DFT results

r²SCAN+rVV10 run on Sr3US6 [R-3c, #167], 300 K finished: cubic forces at classical thermal displacements percent of harmonic = 17, four phonon percent of heat carrying phonons scattering = 7, tunnelling percent of conductivity = 14
DFT (r2SCAN) run on Ga2SbSe [R-3m, #166] finished: lowest optical phonon at the zone centre (negative if imaginary) = 39.29 cm⁻¹
r²SCAN+rVV10 run on amorphous 63.2Ta2O5-19.8Bi2O3-5.7Al2O3-11.3WO3 (mol%) (remark: a learned potential made the glass) finished: Cahill-Pohl minimum thermal conductivity at 300 K = 0.68 W/(m K), Cahill-Pohl minimum thermal conductivity at high temperature = 0.71 W/(m K), longitudinal speed of sound = 3.64 km/s, transverse speed of sound = 1.97 km/s
DFT (r2SCAN) run on Sc2NbVIr4Sb4 [I-4] finished: net magnetic moment = 0.00 μB/atom
DFT (PBEsol) run on Fe6Co2Pt3Ni [Amm2], +2.25% biaxial strain in the (100) plane finished: volume = 12.3 Å³/atom
r²SCAN+SOC run on Sb4Te3Se3 [Cm, #8], conduction electrons (remark: The undoped crystal's own electrons and holes change the coefficient by 10 μV/K or more up to 10¹⁸ per cm³ at 300 K, up to 10¹⁹ at 600 K and up to 10¹⁹ at 900 K, and the second set's often at heavier doping and lower temperature too. Those values, of which some even have their sign reversed, hang on the gap, and on giving electrons and holes the same relaxation time. r2SCAN usually makes a gap too narrow. HSE06 gives these bands a gap of 0.06 eV) finished: Seebeck coefficient at 300 K (doping 1e+18 per cm³) = -101 μV/K, Seebeck coefficient at 300 K (doping 1e+19 per cm³) = -98 μV/K, Seebeck coefficient at 300 K (doping 1e+20 per cm³) = -58 μV/K
WC run on Ag2Cu2BiSb [P-4m2, #115] finished: density of states within about 0.4 eV of the Fermi level = 0.366 states/eV per atom
DFT (r2SCAN) run on K5Na(S2O6)2Cl2 [P4/mnc, #128] finished: electron mass (in the ab plane) = 4.4 m_e, electron mass (along c) = 0.82 m_e
DFT (r2SCAN) run on Sr(Sc0.25Tb0.75)2S4 [Pnma, #62], chemically disordered alloy finished: formation energy = -2.41 eV/atom
DFT (PBEsol) run on PtGeO [Pca21, #29] finished: hole mass (harmonic mean over directions) = 1.119 m_e, shear modulus (Hill average) = 70.48 GPa, Young's modulus (Hill average) = 185.9 GPa, Poisson's ratio (Hill average) = 0.319, longitudinal speed of sound in a polycrystal = 4.809 km/s
DFT (r2SCAN) run on Mn6Ga5Al [Cmmm, #65] finished: shear modulus = 68.8 GPa, Young's modulus = 168 GPa, Poisson ratio = 0.22, density = 6.93 g/cm³, hydrostatic bulk modulus = 101 GPa, universal anisotropy index = 0.44
a learned potential, on slabs that it relaxed and DFT didn't run on HfVSi [Pnma] finished: mean surface energy of the equilibrium shape, from slabs that a learned potential relaxed and DFT didn't = 2.72 J/m², share of the equilibrium shape on its main form of face, from slabs that a learned potential relaxed and DFT didn't = 26 %, flatness of the equilibrium shape, from slabs that a learned potential relaxed and DFT didn't = 1.01, elongation of the equilibrium shape, from slabs that a learned potential relaxed and DFT didn't = 1.04, sphericity of the equilibrium shape, from slabs that a learned potential relaxed and DFT didn't = 0.96
DFT (r2SCAN) run on CeHfFe2H6 [R-3m, #166] finished: energy above hull = 91 meV/atom, cohesive energy = 3.71 eV/atom, density = 7.70 g/cm³, formation energy with spin-orbit coupling = -0.346 eV/atom
DFT (r2SCAN) run on Rb6OPo2 [P-3m1, #164] (remark: doubtful) finished: hole mass (harmonic mean over directions) = 1.242 m_e
r²SCAN+rVV10 run on K2LaUS4 [P2/m, #10] finished: calculated band gap = 0.05 eV
DFT (PBEsol) run on Y6BiO12 [R-3, #148], (11-20) plane strained biaxially by -4.5%, remaining dimensions unchanged finished: lowest optical phonon at the zone centre (negative if imaginary) = 132.0 cm⁻¹
r²SCAN shifted to the HSE06 gap run on Cs2AsOF5 [I4mm, #107] finished: onset of direct absorption at 1 per μm = 5.56 eV, calculated onset above band gap = 0.14 eV, onset of direct absorption at 10 per μm = 8.14 eV, direct absorption at 589 nm = 0.00 per μm, efficiency of an ideal solar cell 0.5 μm thick by direct absorption = 0.0 %
r²SCAN+rVV10 run on Ca2EuBi2 [P-3m1, #164] finished: electron mass (in the ab plane) = 0.46 m_e, electron mass (along c) = 1.8 m_e
r²SCAN+SOC run on β-NaFeO2-type CdGeN2 finished: undoped conductivity over relaxation time (a, 900 K) = 0.0020 ×10¹⁸ per Ω m s, undoped conductivity over relaxation time (b, 900 K) = 0.0020 ×10¹⁸ per Ω m s, undoped conductivity over relaxation time (c, 900 K) = 0.0022 ×10¹⁸ per Ω m s
DFT (r2SCAN) run on CuAg5 [Cmmm, #65] finished: volume = 16.4 Å³/atom
HSE03 run on Bi2Se [P-3m1, #164], applied [11-20]–[1-100] shear of +2.25% finished: calculated band gap = 0.00 eV
r²SCAN+SOC run on HgCd4Te5 [R3m, #160], conduction electrons (remark: The undoped crystal's own electrons and holes change the coefficient by 10 μV/K or more up to 10¹⁸ per cm³ at 900 K, and the second set's often at heavier doping and lower temperature too. Those values hang on the gap, and on giving electrons and holes the same relaxation time. r2SCAN usually makes a gap too narrow. HSE06 gives these bands a gap of 0.75 eV) finished: Seebeck coefficient at 300 K (doping 1e+18 per cm³) = -147 μV/K, Seebeck coefficient at 300 K (doping 1e+19 per cm³) = -49 μV/K
r²SCAN+rVV10 with HSE06 band edges run on MgZnSn2As4 [I-4, #82], aluminum dopant on a magnesium site, at the defect's most favorable μ limit finished: formation energy with Fermi level in mid gap = -0.02 eV
DFT (r2SCAN) run on Na7Al3O8 [P-1] finished: shear modulus = 39.3 GPa, Young's modulus = 98.9 GPa, Poisson ratio = 0.26, density = 2.68 g/cm³, hydrostatic bulk modulus = 66.9 GPa, universal anisotropy index = 0.38
DFT (r2SCAN) run on Pd5Pt2Ag2 [P-1, #2] (remark: metallic, and in good metals electrons carry most of the heat) finished: bulk over shear modulus = 3.29, longitudinal sound speed = 4.31 km/s, transverse sound speed = 2.00 km/s, mean sound speed = 2.26 km/s, Debye temperature = 270 K, minimum lattice thermal conductivity = 0.75 W/(m K)
r²SCAN+U run on Cu3Ni4NbO12 [Cm, #8] finished: net magnetic moment = 0.30 μB/atom
HSE06+SOC run on trigonal Se [P3121, #152] finished: undoped conductivity over relaxation time (a, 900 K) = 0.00074 ×10¹⁸ per Ω m s, undoped conductivity over relaxation time (c, 900 K) = 0.0018 ×10¹⁸ per Ω m s
DFT (r2SCAN) run on Mg5FeRh6 [Immm, #71] finished: states at the Fermi level per eV per atom of its element (Fe 3d) = 0.34, states at the Fermi level per eV per atom of its element (Rh 4d) = 0.58
hybrid DFT (HSE06) run on C9H18S2Te [P21, #4] finished: calculated band gap = 4.14 eV
DFT (r2SCAN) run on SrPO3F [P21/c, #14], 300 K finished: cubic forces at classical thermal displacements percent of harmonic = 14, four phonon percent of heat carrying phonons scattering = 19, tunnelling percent of conductivity = 17
DFT (r2SCAN) run on NbNiZn2 [P4/mmm] finished: mean interband ε2 from 800 to 2500 nm = 32
DFT (r2SCAN) run on VRhSb [F-43m, #216] finished: states at Fermi level with spin-orbit coupling = 0.59 per eV per atom